DFT results

compound; space group; method; average distance d_avg from Cd to the 7 nearest atoms [angstrom]; average distance d_avg from Zn to the 7 nearest atoms [angstrom]
ZnCdSi2Ge2O10; C2; r2SCAN; 2.386; 2.282